Within SevenNet-0 (machine-learned potential), K2TiRuC6 (Fm-3m) is found to have a volume of the conventional unit cell (Z = 4) of 560.3 Å³.
Hf2Ti4PtSb (Pm) was studied in PET-OMat-S (machine-learned potential), where its unit cell volume (Z = 1) equals 145.5 Å³.
Within PBE+D3(BJ), monoclinic ZrCl₄ (P2/c) is found to have a cell volume V of 275.5 Å³ and a number of formula units Z of 2.
monoclinic AgCd₂GaO₄ (P2/m) was studied in DFT-PBEsol, where its unit-cell volume equals 98.40 Å³ and its number of atoms in the cell equals 8.
InSbSe (C2/m) was studied in r²SCAN+rVV10, where its cell volume V (12 atoms) equals 342.0 Å³ and its volume per atom equals 28.50 Å³.
Within r²SCAN+U, orthorhombic TlTiVO₅ (Pnma) is found to have a cell volume V of 428.5 Å³ and a number of formula units Z of 4.
Within DFT (r2SCAN), monoclinic Lu₂NSeF (C2/m) is found to have a cell volume V (Z = 4) of 347.2 Å³.
rhombohedral SnSiGe₂ (R3m) was studied in PET-OMat-S (machine-learned potential), where its unit-cell volume (hexagonal axes) equals 309.8 Å³ and its number of formula units Z equals 3.
Within r²SCAN+rVV10, Hg3AsSeBr (P3) is found to have a volume of the unit cell (Z = 1) of 176.6 Å³ and a volume per atom of 29.44 Å³.
Within DFT (r2SCAN), tetragonal Sc₂Hf₂Sn₂C (I4/mmm) is found to have a volume of the unit cell of 295.0 Å³ and a number of formula units Z of 2.
trigonal Na₆S₅O (P31m) was studied in PET-OMAD-S (machine-learned potential), where its cell volume V equals 248.9 Å³ and its number of formula units Z equals 1.
Within DFT (r2SCAN), orthorhombic RuNiPt₄ (Amm2) (remark: doubtful) is found to have a volume of the conventional unit cell (12 atoms) of 174.8 Å³.
InAl3N2Sb2 (R3m) was studied in DFT-PBEsol, where its unit cell volume (hexagonal axes, 24 atoms) equals 471.0 Å³ and its volume per atom equals 19.63 Å³.
Within MACE-MPA-0 (machine-learned potential), full-Heusler NbFe2Al (Fm-3m) is found to have a unit cell volume (16 atoms) of 208.0 Å³.
LiIr3CuZn (P-6) was studied in DFT-PBE, where its unit cell volume equals 82.02 Å³, its number of atoms in the cell equals 6 and its volume per atom equals 13.67 Å³.
Within r²SCAN-L, Zn2PN3 (Cmc21) is found to have a cell volume V (24 atoms) of 253.0 Å³.
1T-NbSe₂ was studied in HSE06+D3(BJ), where its cell volume V equals 59.67 Å³ and its number of formula units Z equals 1.
monoclinic Na₃La₂NpTe₆ (C2/m) was studied in r²SCAN+rVV10, where its volume of the conventional unit cell equals 808.1 Å³, its number of formula units Z equals 2 and its volume per atom equals 33.67 Å³.
Within DFT (r2SCAN), monoclinic Sc₂CuAgSe₄ (Cm) is found to have a unit cell volume (Z = 2) of 356.5 Å³.
Within GFN1-xTB (tight binding), trigonal Ge₅Si (P3m1) is found to have a unit-cell volume (Z = 1) of 143.7 Å³.
Within PET-MAD-S 1.6+D3(BJ) (machine-learned potential), K3GeSe3 (C2/m) is found to have a cell volume of 860.5 Å³, a number of atoms in the cell of 28 and a volume per atom of 30.73 Å³.
Pd3Pb (Pm-3m) was studied in MS2, where its cell volume V (Z = 1) equals 65.76 Å³.
Within DFT-PBEsol, monoclinic FeCo₃B₄ (Cm) is found to have a cell volume of 121.6 Å³ and a number of formula units Z of 2.
Within r²SCAN+rVV10, monoclinic K₂Si₂O₅ (Cc) is found to have a volume of the unit cell (108 atoms) of 1612 Å³.